formula & space group & method & result \\
\hline
hexagonal barium oxychloride & #186 & r2SCAN+rVV10 shifted to the HSE06 gap & refractive index n (λ → ∞) 1.75; ε$_{inf}$ 3.05; real refractive index (589 nm) 1.77; Δn (long-wavelength limit) 0.002; Δn(589 nm) 0.002; ν$_{d}$ 46 \\
tetragonal Ti$_{2}$Pd$_{2}$GaBi & #122 & r2SCAN shifted to the HSE06 gap & refractive index n (λ → ∞) 4.78; ε$_{inf}$ 22.9; real refractive index (589 nm) 4.85; Δn (long-wavelength limit) 0.021; Δn(589 nm) 0.465; threshold energy for direct absorption of 1 per micrometer 1.09 eV \\
Cs2RbAg3P2 & R-3m & r2SCAN+rVV10 shifted to the HSE06 gap & refractive index n (λ → ∞) 2.58; ε$_{inf}$ 6.66; real refractive index (589 nm) 3.06; Δn (long-wavelength limit) 0.077; Δn(589 nm) 0.238; threshold energy for direct absorption of 1 per micrometer 2.29 eV \\
monoclinic CsAgMnCl$_{4}$ & #11 & r2SCAN+U+rVV10 shifted to the HSE06 gap & refractive index n (λ → ∞) 1.75; ε$_{inf}$ 3.07; real refractive index (589 nm) 1.78; Δn (long-wavelength limit) 0.040; Δn(589 nm) 0.042; ν$_{d}$ 39 \\
tetragonal ordered Li$_{2}$Se$_{0.5}$S$_{0.5}$ & #141 & r2SCAN shifted to the HSE06 gap & refractive index n (λ → ∞) 1.98; ε$_{inf}$ 3.93; real refractive index (589 nm) 2.04; Δn (long-wavelength limit) 0.001; Δn(589 nm) 0.001; ν$_{d}$ 24 \\
tetragonal Sb$_{2}$O(SO$_{4}$)$_{2}$ & #92 & r2SCAN shifted to the HSE06 gap & refractive index n (λ → ∞) 1.80; ε$_{inf}$ 3.24; real refractive index (589 nm) 1.83; Δn (long-wavelength limit) 0.064; Δn(589 nm) 0.070; ν$_{d}$ 36 \\
NbVF6 & Fm-3m & r2SCAN+U shifted to the HSE06 gap & refractive index n (λ → ∞) 1.69; ε$_{inf}$ 2.85; real refractive index (589 nm) 1.90; threshold energy for direct absorption of 1 per micrometer 2.67 eV; calculated absorption threshold measured from the band-gap energy 0.63 eV; threshold energy for direct absorption of 10 per micrometer 2.71 eV \\
γ-Ba$_{4}$Ta$_{2}$O$_{9}$ & #176 & r2SCAN shifted to the HSE06 gap & refractive index n (λ → ∞) 1.90; ε$_{inf}$ 3.62; real refractive index (589 nm) 1.94; Δn (long-wavelength limit) 0.064; Δn(589 nm) 0.068; ν$_{d}$ 40 \\
monoclinic Mg$_{3}$VO$_{4}$ & #13 & r2SCAN+U shifted to the HSE06 gap & refractive index n (λ → ∞) 1.84; ε$_{inf}$ 3.38; real refractive index (589 nm) 1.87; Δn (long-wavelength limit) 0.046; Δn(589 nm) 0.057; ν$_{d}$ 42 \\
rhombohedral Cs$_{2}$CoU$_{3}$O$_{12}$ & #166 & r2SCAN+U shifted to the HSE06 gap & refractive index n (λ → ∞) 2.25; ε$_{inf}$ 5.06; real refractive index (589 nm) 2.48; Δn (long-wavelength limit) 0.128; Δn(589 nm) 0.233; threshold energy for direct absorption of 1 per micrometer 2.34 eV \\
monoclinic Sr$_{2}$OsN$_{4}$ & #11 & r2SCAN shifted to the HSE06 gap & refractive index n (λ → ∞) 2.36; ε$_{inf}$ 5.57; real refractive index (589 nm) 2.52; Δn (long-wavelength limit) 0.081; Δn(589 nm) 0.103; ν$_{d}$ 9.9 \\
triclinic PuHCl$_{3}$ & #2 & r2SCAN+rVV10 shifted to the HSE06 gap & refractive index n (λ → ∞) 1.81; ε$_{inf}$ 3.28; real refractive index (589 nm) 1.84; Δn (long-wavelength limit) 0.053; Δn(589 nm) 0.062; ν$_{d}$ 30 \\